Task: estimate the HSE06 with spin-orbit coupling where it matters, at 300 K result for TlTeS (#14) (carriers: holes).
Answer: density-of-states mass of the holes in HSE06 0.33 mₑ